{"compound": "HfNa2Si2O7", "space_group": "P-1", "system": "niobium substitutional on hafnium (Nb_Hf)", "method": "r2SCAN with HSE06 band edges", "unpaired electron number in the q = +1 state": 0.00, "unpaired electron number in the q = 0 state": 1, "unpaired electron number in the q = -1 state": 2}
{"compound": "CaFe2O4-type Sc2SrO4", "system": "fluorine substitutional on oxygen (F_O), 4c position, (x, y, z) = (0.38, 0.25, 0.52)", "method": "r2SCAN with HSE06 band edges", "remark": "further charges may be stable", "unpaired electron number in the q = +1 state": 0.00, "unpaired electron number in the q = 0 state": 1}
{"compound": "GaScSr2O5", "space_group": "Ima2", "system": "silicon substitutional on gallium (Si_Ga)", "method": "r2SCAN with HSE06 band edges", "unpaired electron number in the q = +1 state": 0.00, "unpaired electron number in the q = 0 state": 1}
{"compound": "m-HfO2", "system": "lithium interstitial (Li_i)", "method": "r2SCAN with HSE06 band edges", "remark": "further charges may be stable", "unpaired electron number in the q = +1 state": 0.00, "unpaired electron number in the q = 0 state": 1}